Calculated properties

According to r²SCAN+rVV10, BeHgTe2(320) surface [Pna2_1, no. 33] has a surface energy of 0.34 J/m2.
According to r²SCAN+rVV10, AgCd2Te3Tl(11-28) surface [P6_3/mmc, no. 194] has a surface energy of 0.34 J/m2.
At the MEAM (force field) level, CoMn3(100) surface [I4/mmm, no. 139] (5.2 Å film) shows a surface energy of 1.72 J/m2.
At the r²SCAN level, In2Sc3Te6(110) surface [C2/m, no. 12] (11.9 Å film) shows a surface energy of 0.36 J/m2.
According to r²SCAN+rVV10, the (211) surface of PdGeTe [P213] has a surface energy of 0.93 J/m2.
At the r²SCAN level, Al6Fe5Mn(132) surface [Cmmm, no. 65] (outermost layer Al6Fe5Mn, subsurface Al6Fe5Mn) shows a surface energy of 1.67 J/m2.
At the r²SCAN level, AuNb(100) surface [Cmme, no. 67] (3.6 Å film) shows a surface energy of 1.83 J/m2.
At the r²SCAN level, BeHg3S4(001) surface [I-42m, no. 121] shows a surface energy of 0.29 J/m2.
At the HSE level, Fe3TaV2(110) surface [P4/mmm, no. 123] (9.9 Å film) (remark: doubtful: it includes the strain energy of another functional's geometry) shows a surface energy of 3.13 J/m2.
At the PET-MAD-S 1.6 (machine-learned potential) level, CaCu4Zn4(101) surface [I4/m, no. 87] (3.8 Å film) shows a surface energy of 1.18 J/m2.
According to r²SCAN+rVV10, alpha-cadmium sulphate(100) surface [Pmn2_1, no. 31] has a surface energy of 0.64 J/m2.
At the r²SCAN+U level, the (11-23) surface of Ni2Cr2Ge2O9 [P-3c1] shows a surface energy of 1.72 J/m2.
At the r²SCAN level, the (30-31) surface of CeCuIn [P-62m] shows a surface energy of 1.11 J/m2.
According to r²SCAN, antifluorite lithium telluride(111) surface has a surface energy of 0.26 J/m2.
According to r²SCAN, OsTaTi4(01-12) surface [P3m1, no. 156] has a surface energy of 2.19 J/m2.
At the r²SCAN level, ordered Ga0.4Al0.6(0001) surface [R-3m, no. 166] shows a surface energy of 0.64 J/m2.